Computed values

Task: estimate the PBE0 result for the V_{O}–Ge_{Y} complex in cubic Y2O3 (No. 206).
Answer: metastable ε(+/0) − Ev 4.70 eV and metastable ε(0/−) − Ev 4.70 eV

Task: estimate the r2SCAN result for RaPbS2O8 (No. 26).
Answer: energy separation ΔE to the next valence band 0.00 eV

Q: What does PBEsol give for KAlSeTe (P2221)?
A: The harmonic mean of the directional hole effective masses is 0.510 mₑ and the energy relative to the ordered I212121 structure is -5.529 meV/atom.

Task: estimate the r2SCAN result for AlCu4La (No. 187).
Answer: Cu–Cu nearest-neighbor distance 2.51 Å, nearest-neighbour Cu–Al distance 2.52 Å and nearest-neighbour La–Cu distance 3.07 Å

Q: What does PBEsol give for Mn2Ca3O5 (No. 71)?
A: The volume per atom is 12.0 Å³/atom.

Task: estimate the r2SCAN with HSE06 band edges result for V_{O} in delafossite RhCuO2 (remark: further charges may be stable).
Answer: zero-phonon energy for hole capture at a centre of charge -1 1.89 eV, reorganisation energy λ for hole capture by a centre of charge -1 0.14 eV, mean phonon energy of the q → q + 1 hole-capture transition with q = -1 45 meV, S (Huang–Rhys, lower bound) for h⁺ capture at q = -1 3.2, classical NMP hole-capture barrier (initial charge state -1) 5.45 eV and luminescence band maximum for radiative capture of a hole by the defect with charge -1 1.75 eV

Q: What does r2SCAN give for Al3Hf4Y2C3 (No. 15)?
A: The ΔEf is -0.75 eV/atom.

Q: What does r2SCAN give for Na2TeO4 (No. 14)?
A: The mean Na Bader volume is 8.6 Å³, the mean Te Bader volume is 9.0 Å³ and the mean O Bader volume is 16.4 Å³.